Crystal	Symmetry	Theory	Result
PdAuCuSn	P-1	DFT (PBEsol)	unit-cell volume 63.80 Å³; number of atoms in the cell 4
Tm3Fe7C2	P63/mmc	DFT (PBE)	volume of the conventional unit cell (Z = 2) 312.5 Å³; volume per atom 13.02 Å³
Fe2TeS6	P42/mnm	DFT (r2SCAN)	unit cell volume (18 atoms) 352.6 Å³; volume per atom 19.59 Å³
Al2SSe2	Imm2	rev-vdW-DF2	cell volume V (10 atoms) 239.0 Å³; volume per atom 23.90 Å³
InTe	Fm-3m	r2SCAN+D3(BJ)	unit-cell volume (8 atoms) 234.8 Å³
Sr6Al2O	Fm-3m	DFT (r2SCAN)	unit cell volume (36 atoms) 1191 Å³
NdDyNi3P3O	P4/nmm	revTPSS	unit cell volume 260.6 Å³; number of atoms in the cell 18
beta-indium(II) selenide	-	DFT-LDA	unit cell volume (Z = 4) 227.4 Å³